[HSE06] GaPo in P-6m2: theoretical smallest valence-to-conduction band separation at the same k-point = 0.13 eV, theoretical SOC-corrected band gap = 0.14 eV, theoretical E_g^dir (with SOC) = 0.22 eV
[HSE06, on the structure from r2SCAN+U, of the electrons alone, at long wavelengths] MnTiSiO5 in P-1: index of refraction (n) = 1.993, n_max − n_min = 0.131